First-principles data

1. La2MnPd9 (P4/mmm): r²SCAN first-neighbor distance r(Mn–Pd) 2.74 Å, shortest Pd–Pd distance 2.74 Å, first-neighbor distance r(La–Pd) 2.94 Å
2. I-42d CuBSe2(110) on R-3m Bi2Se3(0001): r²SCAN+rVV10 ideal work of separation 0.242 J m⁻², shortest nearest-neighbour distance across the interface 3.32 Å, interfacial dipole -0.160 eV
3. CsAc2F7 (Cmmm): r²SCAN occupation n_2p per F atom 5.6, occupied F 2p band center relative to the valence band maximum -1.13 eV
4. SrLaON (Pbcm): r²SCAN occupation n_5d per La atom 1.6, occupied La 5d band center relative to the valence band maximum -2.03 eV, occupation n_4f per La atom 0.2, occupied La 4f band center relative to the valence band maximum -1.39 eV, occupation n_2p per O atom 5.2, occupied O 2p band center relative to the valence band maximum -2.95 eV
5. As2Te5 (C2/m): HSE06 + spin-orbit coupling ratio of electrical conductivity to relaxation time at room temperature without doping 5.0 ×10¹⁸ per Ω m s, ratio of electrical conductivity to relaxation time at 600 K without doping 7.3 ×10¹⁸ per Ω m s, ratio of electrical conductivity to relaxation time at 900 K without doping 11 ×10¹⁸ per Ω m s
6. Ta2NbPt (P42/mmc): r²SCAN shortest Nb–Nb distance 2.56 Å, shortest Ta–Ta distance 2.58 Å, first-neighbor distance r(Ta–Pt) 2.87 Å
7. CuCo3(PO4)4 (Pm): HSE magnitude of the largest Co magnetic moment within atomic spheres 3.10 μB, magnitude of the largest O magnetic moment within atomic spheres 0.15 μB
8. BaMg3Ga2Ge2O10Cl2 (C2): HSE magnetic moment per atom 0.00 μ_B/atom
9. a-Si0.94Al0.06OxNy (N/(N+O) = 0.13): r²SCAN+rVV10 (remark: a learned potential made the glass) ρ 2.407 g/cm^3, elastic modulus 89.3 GPa, average number of nearest neighbors per cation 3.99, mean bond length 1.647 Å, E_form -2.67 eV per atom
10. Mg2GeO4 (Fd-3m): r²SCAN shifted to the HSE06 gap static refractive index n(0) 1.74, ion-clamped dielectric constant 3.03, refractive index at a wavelength of 589 nm 1.76, Abbe number 55, optical absorption edge at 1 μm⁻¹ (direct transitions only) 5.23 eV, calculated onset–gap separation (E_onset − E_gap) 0.01 eV; vs experiment: refractive index = 1.768 (spinel, at 589 nm)
11. UCoAl (P-62m): r²SCAN Im ε_inter at ħω = 3 eV 19, Im ε_inter at ħω = 5 eV 9.5
12. chalcopyrite copper thiogallate, Te replacing Cu, 1/8 substitution: r²SCAN total magnetization of the cell 1 μB, maximum local spin moment 0.222 μB
13. Mg3Cd3Se2Te4 (P3m1), (0001) plane strained biaxially by -0.5%: r²SCAN unit-cell edge length a 4.470 Å, unit-cell edge length c 22.06 Å, mass density 4.693 g/cm^3, average nearest-neighbour interatomic distance 2.711 Å, distance from tellurium to the closest atom in its first coordination shell 2.768 Å, longest Te–neighbour distance in the first coordination sphere 2.834 Å
14. delafossite copper(I) aluminate (R-3m), C replacing O: HSE E(+/0) - E_VBM 0.27 eV, E_CBM - E(+/0) 3.21 eV, E(0/-) - E_VBM 1.66 eV, E_CBM - E(0/-) 1.83 eV, E(-/2-) - E_VBM 2.45 eV, E_CBM - E(-/2-) 1.04 eV
15. Zr3O3N2 (Cm), N vacancy defect, 2a site at (0.56, 0, 0.36): r²SCAN with HSE06 band edges (remark: further charges may be stable) E(3+/2+) - E_VBM 1.70 eV, E_CBM - E(3+/2+) 2.18 eV, E(2+/+) - E_VBM 2.21 eV, E_CBM - E(2+/+) 1.67 eV
16. C30H30ClNO6S (P1): r²SCAN+rVV10 E_above_hull 230 meV/atom, atomisation energy per atom 4.92 eV per atom, mass density 1.40 g/cm^3
17. Gd3PSe3 (Pm-3m): HSE calculated lowest direct bandgap 0.89 eV
18. Nb2O5(111)/Bi(0001) interface: r²SCAN+rVV10 with HSE06 band edges barrier height Φ_Bn 0.56 eV
19. RhPt2Ag (R-3m): r²SCAN density of states at the Fermi level 1.11 per eV per atom
20. TaVRh2 (P4/mmm): r²SCAN + spin-orbit coupling m_orb(Ta) for M ∥ c -0.003 μB, Ta orbital magnetic moment (spin quantization axis along b) -0.001 μB, V orbital magnetic moment (spin quantization axis along b) 0.000 μB
21. CuGa5S8 (P-42m): r²SCAN V/N 20.6 Å^3/atom
22. 3C-carborundum, Re replacing Si: r²SCAN with HSE06 band edges emission linewidth at room temperature for electron capture by the +2 charge state 0.42 eV
23. Sc2HfRh3Si3 (Amm2): r²SCAN Sc-3d N(E_F) per eV per Sc atom 0.48, Hf-5d N(E_F) per eV per Hf atom 0.66, Rh-4d N(E_F) per eV per Rh atom 0.51, Si-3p N(E_F) per eV per Si atom 0.25
24. TiW2N (P4/nmm): MACE-MPA-0 (machine-learned potential) V/N 12.9 Å^3/atom
25. Li3Ra2TaN4 (C2/c): r²SCAN electron effective mass m* 0.57 m₀
26. TiSi3C4 (P3m1): PET-OMAD-S (machine-learned potential) lowest Γ-point phonon frequency excluding acoustic modes (imaginary reported as negative) 115.8 cm-1, mean phonon thermal conductivity κ_ph at a temperature of 300 K 130.8 W/mK, lattice contribution to the thermal conductivity normal to the c axis at room temperature 166.6 W/mK, lattice contribution to the c-axis thermal conductivity at room temperature 59.04 W/mK, directionally averaged lattice thermal conductivity at room temperature without isotope scattering 147.1 W/mK
27. Cu2Co3PtAl2 (Pmmm), at the lattice parameters of Ir2Co3PtAl2: GGA-PBEsol mean density of states in a window of roughly ±0.2 eV centred on E_F 0.869 states/eV per atom, spin polarization P close to the Fermi level -54.20 %, maximum local spin moment 1.493 μB
28. Na3UV2S6 (C2/m): r²SCAN shifted to the HSE06 gap refractive index at 589 nm at 14° to the c axis 2.44, n(589 nm) at 32° from the a axis 2.97, refractive index n_b at 589 nm 3.33
29. niobium(V) fluoride (Pnma): r²SCAN+rVV10 effective hole mass parallel to b 4.4 m₀, effective hole mass parallel to a 32 m₀, hole effective mass along c 46 m₀
30. α-Sn (Fd-3m), holes: r²SCAN + spin-orbit coupling (remark: The undoped crystal's own electrons and holes change the coefficient by 10 μV/K or more up to 10¹⁹ per cm³ at 300 K, up to 10²⁰ at 600 K and up to 10²⁰ at 900 K, and the second set's often at heavier doping and lower temperature too. Those values, of which some even have their sign reversed, hang on the overlap, and on giving electrons and holes the same relaxation time. r2SCAN can close a real gap. HSE06 gives these bands no gap) maximum S²σ/τ at room temperature 4.5 ×10¹⁰ W/(m K² s), maximum S²σ/τ at 600 K 17 ×10¹⁰ W/(m K² s), maximum S²σ/τ at 900 K 35 ×10¹⁰ W/(m K² s)
31. Mg2NiIrGe2 (Ibam): r²SCAN unscreened intraband plasma energy 3.58 eV, minimum Drude plasma frequency over polarization directions 3.10 eV, lowest plasmon energy 17.71 eV, fraction of incident sunlight absorbed by an opaque specimen 46 %, visible light transmittance of a 10 nm film 34 %, spectral width of the hyperbolic regime 0.00 eV
32. Fm-3m ScSe(100) on Pa-3 CuS2(100): r²SCAN+rVV10 ideal work of separation 2.09 J m⁻², shortest nearest-neighbour distance across the interface 2.38 Å, ΔΦ (ScSe relative to CuS2) -2.25 eV